DFT results

When orthorhombic CaCo2O4 (Pnma) is calculated with derived from AMSET without the carriers' screening of phonons (r2SCAN's bands fitted to HSE06's, with spin-orbit coupling), and from the phonons' Boltzmann equation (r2SCAN), the peak figure of merit with electrons at 900 K for the lattice scaled from 300 K is 0.0472.